Simulation summary

[r²SCAN+rVV10] I4/mmm In(101) on top of Fm-3m BaF₂(111): shortest distance across = 2.68 Å, interface dipole = 0.870 eV
[DFT (r2SCAN)] SrCoNiAs2 [I-4m2]: interband ε2 (3 eV) = 6.3, interband ε2 (5 eV) = 8.1